First-principles data

TlBiS2 (thallium bismuth sulfide) (R-3m) by r2SCAN+rVV10 → electron mass (in the ab plane) 0.19 m_e, electron mass (along c) 0.25 m_e